DFT results

FeGa₃La₄O₁₂ (space group P1̄) was studied in rMS-RPBEl (remark: other calculations of this phase find no net moment), where its net magnetic moment equals 5.0 μB per formula unit.
Within r²SCAN, Tl4S3 (space group Pnma) is found to have a net magnetic moment of 0.00 μB per formula unit.